DFT results

## GaAl3As4 [Pm]
GFN1-xTB (tight binding) results
cell volume (8 atoms): 177.8 Å³